DFT results

| Compound | Symmetry | Method | net moment m per formula unit [Bohr magnetons] |
|---|---|---|---|
| Fe$_3$Co | #74 | r²SCAN | 9.81 |